rhombohedral sodium iodide [R3̄m, rhombohedral], temperature: 200
functional: Boltzmann equation in PET-MAD, on a structure that the potential relaxed and DFT didn't
mean lattice thermal conductivity at 200 K by the Boltzmann equation in a learned potential: 1.69 W/(m K)
lattice thermal conductivity in its best direction at 200 K by the Boltzmann equation in a learned potential: 1.85 W/(m K)
lattice thermal conductivity in its worst direction at 200 K by the Boltzmann equation in a learned potential: 1.61 W/(m K)
ratio of the best direction's lattice thermal conductivity to the worst's at 200 K by the Boltzmann equation in a learned potential: 1.15
mean lattice thermal conductivity with one isotope of each element at 200 K by the Boltzmann equation in a learned potential: 1.69 W/(m K)
mean width of the phonons, as a share of their frequency, at 200 K by the Boltzmann equation in a learned potential: 4.9 %